Computed values

compound & symmetry & case & functional & remark & result \\
\hline
Y₅AgTe₄ & I4/m & - & r²SCAN+rVV10 & - & formation energy -1.30 eV atom⁻¹ \\
B3 BeTe (110)/tetragonal SnO (001) heterostructure & - & - & r²SCAN+rVV10 with HSE06 band edges & - & valence band offset ΔEv (positive if lower in SnO) -0.139 eV; conduction band offset ΔEc (positive if lower in SnO) 2.00 eV \\
ordered BaSb₀.₅As₀.₅ & Cmcm & - & r²SCAN+rVV10 & - & minimum Sb–As interatomic distance 2.70 Å; minimum Ba–As interatomic distance 3.35 Å \\
InBiOTe & Cmme & P = 1.5 GPa & HSE & - & minimum optical phonon frequency ω_min at the Γ point (imaginary modes negative) -85.02 1/cm \\
(100)-oriented Ti₃As surface & P4₂/n & Ti termination above As and Ti & r²SCAN & - & average surface stress (fxx + fyy)/2 (positive in tension) 2.1 N/m \\
Tl₂FeRhO₆ & R3 & - & r²SCAN+U & - & EFG tensor eigenvalue Vzz for Fe 1.13 ×10²¹ V/m²; EFG asymmetry parameter η at the Fe site 0.03; EFG tensor eigenvalue Vzz for Rh -1.88 ×10²¹ V/m²; EFG asymmetry parameter η at the Rh site 0.05 \\
Y₃Au₃Bi₄ & P3m1 & - & r²SCAN+rVV10 & - & magnetization M 0.00 μ_B/atom \\
Mg₆Pd₇Al₁₆ & Fm3̄m & - & r²SCAN & metallic, and in good metals electrons carry most of the heat & ratio of bulk to shear moduli (K/G) 2.19; longitudinal sound velocity 6.19 km/s; vt 3.30 km/s; average sound speed v_avg 3.69 km/s; T_Debye 432 K; minimum lattice thermal conductivity 1.1 W m⁻¹ K⁻¹ \\
CsNiPdF₅ & Imma & at 300 kelvin & r²SCAN+U & - & frequency below which phonons contribute 50% of κL 112 1/cm; frequency below which phonons contribute 90% of κL 335 1/cm \\
SrAu₂S₂ & I4₁/amd & gold-site vacancy & HSE & - & (+/-) level relative to the valence band maximum 0.51 eV; (+/-) level's depth below the conduction band minimum 1.91 eV \\
Ti(SeO₃)₂ & P2₁/c & substitutional fluorine impurity at the oxygen site, 4e position (0.1, 0.05, 0.75), grown under conditions most conducive to this defect & r²SCAN with HSE06 band edges & - & E_f(q = +1, EF = E_VBM) -1.89 eV; E_f(q = 0, EF = E_VBM) 0.94 eV; E_f(q = -1, EF = E_VBM) 3.94 eV \\
MnCu4S5 & I-4 & (100) surface, 16.2 Å film & HSE & doubtful: it includes the strain energy of another functional's geometry & surface energy γ 0.53 J m⁻² \\